HSEsol run on Fr2WBr6, (111) film, slab thickness of about 12 Å, indexed in the ordered cell, Br atoms nearest the surface replaced with I finished: work function = 4.4 eV
B3LYP+SOC run on pyrochlore calcium pyrotantalate, under uniaxial strain of -3% in the [111] direction finished: computed smallest direct gap = 3.963 eV, energy relative to the unstrained cell = 10.61 meV/atom, uniaxial stress, positive in tension = -8.607 GPa
r²SCAN+U run on orthorhombic AgCrVO4 (space group #51) (remark: the magnetic order is undecided) finished: net magnetic moment = 0.0 μB/atom
r²SCAN with HSE06 band edges run on cubic calcium scandate (space group #227), F_O center, in the growth environment that most promotes this defect (remark: further charges may be stable) finished: formation energy with Fermi level in mid gap = -1.26 eV
DFT (r2SCAN) run on hexagonal Ir2Ta9S6 (space group #189) finished: permittivity at 633 nm (ε1) = 6.3, permittivity at 633 nm (ε2) = 22
r²SCAN+rVV10 run on I41/amd YVO4(100) on Fm-3m HfO2(111) finished: work of separation = 1.21 J/m², shortest distance across = 2.12 Å, interface dipole = 0.343 eV
r²SCAN+U+rVV10 run on Cs4Mn3Cl10 (space group I4/mmm), at 300 K finished: lattice thermal conductivity (a) = 1.2 W/(m K), lattice thermal conductivity (b) = 1.2 W/(m K), lattice thermal conductivity (c) = 0.53 W/(m K)
r²SCAN+U+rVV10 run on RbMn2Cl5 (space group Cmcm) finished: vibrational free energy (50 K) = 26 meV/atom, vibrational free energy (100 K) = 21 meV/atom, vibrational free energy (200 K) = -2 meV/atom, vibrational free energy (298 K) = -36 meV/atom, vibrational free energy (600 K) = -183 meV/atom, vibrational free energy (1000 K) = -438 meV/atom
vdW-DF-cx run on tetragonal VAgGa (space group #129), Mo_V center, 1 out of 8 finished: density of states within about 0.4 eV of the Fermi level = 0.491 states/eV per atom
DFT (r2SCAN) run on monoclinic gadolinium iodate (space group #14) finished: mean Bader basin volume (Gd) = 14.2 Å³, mean Bader basin volume (I) = 16.4 Å³, mean Bader basin volume (O) = 15.1 Å³
HSE06 with spin–orbit coupling run on monoclinic W2SeS3 (space group #6), holes finished: Seebeck coefficient at 900 K (doping 1e+18 per cm³) = 593 μV/K, Seebeck coefficient at 900 K (doping 1e+19 per cm³) = 396 μV/K, Seebeck coefficient at 900 K (doping 1e+20 per cm³) = 212 μV/K, Seebeck coefficient at 900 K (doping 1e+21 per cm³) = 89 μV/K
r²SCAN with HSE06 band edges run on orthorhombic ZnSn2O5 (space group #63), N_O center, crystallographic site 4c, frac. coords. [0, 0.78, 0.25] finished: zero phonon line (electron capture at charge 0) = 1.53 eV, relaxation energy (electron capture at charge 0) = 0.96 eV, mean phonon energy (electron capture at charge 0) = 51 meV, lower bound on the Huang Rhys factor (electron capture at charge 0) = 18.9, classical barrier to nonradiative capture (electron capture at charge 0) = 0.09 eV
MN15-L run on trigonal ZrTi5N6 (space group #164) finished: density of states within about 0.4 eV of the Fermi level = 0.350 states/eV per atom
DFT (r2SCAN) run on Sr3Ag2 (space group R-3) finished: states at the Fermi level per eV per atom of its element (Sr 4d) = 0.66, states at the Fermi level per eV per atom of its element (Ag 4d) = 0.025
r²SCAN+rVV10 run on monoclinic Ca2PbMgBr8 (space group #10) finished: distance to the next valence band = 0.46 eV
PBEsol+DMFT at 600 K with a fixed double counting, paramagnetic run on rhombohedral Sc5Nb3Fe6Be9Al (space group #160), double counting: fixed, bands: pbesol, kelvin: 600 finished: paramagnet's gap by DMFT = 0.0 eV, mass enhancement by DMFT = 1.37, electronic heat capacity coefficient γ by DMFT, per formula unit = 53.1 mJ/(mol K²), paramagnet's largest lasting local moment along one axis by DMFT = 0.49 μB, largest instantaneous local moment along one axis by DMFT = 1.86 μB
DFT (r2SCAN) run on orthorhombic PdAu3In (space group #63) finished: elastic constant (C11) = 179 GPa, elastic constant (C12) = 114 GPa, elastic constant (C13) = 139 GPa, elastic constant (C22) = 162 GPa, elastic constant (C23) = 134 GPa, elastic constant (C33) = 168 GPa
r²SCAN+rVV10 run on tetragonal Si3Ge (110) [diamond structure (100)] on tetragonal SnO (001) finished: work of separation = 1.04 J/m², shortest distance across = 2.53 Å, interface dipole = 0.900 eV
DFT (r2SCAN) run on Pb5SeTe4 (space group R-3m) finished: computed smallest direct gap = 0.984 eV
DFT (r2SCAN) run on tetragonal SrPtIn6 (space group #123) finished: states at Fermi level with spin-orbit coupling = 0.31 per eV per atom
hybrid DFT (HSE06) run on triclinic Li3Ni5OF11 (space group #1) finished: sizes of the largest moments within atomic spheres (Ni) = 1.75 μB
r²SCAN+rVV10 shifted to the HSE06 gap run on trigonal Ba3TeS2 (space group #164) finished: refractive index at long wavelengths = 2.21, electronic permittivity = 4.88, refractive index at 589 nm = 2.36, birefringence at long wavelengths = 0.010, birefringence at 589 nm = 0.006, onset of direct absorption at 1 per μm = 2.65 eV
r²SCAN+rVV10 run on tetragonal Cs2PaI2Cl4 (space group #139) finished: electron mass (in the ab plane) = 21 m_e, electron mass (along c) = 3.8 m_e
DFT (r2SCAN) run on RbScHBP2O9 (space group P-1) finished: highest phonon frequency = 3712 cm-1, highest longitudinal phonon frequency at gamma = 3712 cm-1, mean phonon frequency = 597 cm-1, Debye temperature of the mean phonon frequency = 1145 K, widest phonon gap = 2424 cm-1, zero point energy = 111.0 meV/atom